Computed values

crystal  space group  theory  remark  result
Ba₂₄Bi₁₅O₆₀(NO₄)  R3m  r2SCAN meta-GGA  -  unit cell volume (hexagonal axes) 5688 Å³; number of formula units Z 3
Sr₂SbNbO₆  P4/mmm  r2SCAN meta-GGA  -  conventional cell volume (10 atoms) 141.8 Å³
Ca₄As₂O  I-42d  r2SCAN+rVV10  -  cell volume V (Z = 4) 794.4 Å³
PtAg₃  P4/mmm  HSE06 hybrid DFT  -  conventional cell volume 67.43 Å³; number of formula units Z 1
In₃Al₂PN₃As  Pm  GGA-PBEsol  doubtful: the cells may differ in a second way, such as a distortion that only some of them made, so their differences needn't come from the stated change  volume of the unit cell 358.9 Å³; number of formula units Z 2
Cd₃SSeTe  Imm2  r2SCAN meta-GGA  -  conventional cell volume 285.6 Å³; number of atoms in the cell 12; volume per atom 23.80 Å³
orthorhombic BaTiO₃  -  r2SCANh  -  unit cell volume (Z = 2) 129.3 Å³; volume per atom 12.93 Å³
TiW₂B₄  P4₂/mmc  r2SCAN meta-GGA  -  unit cell volume 133.4 Å³; number of formula units Z 2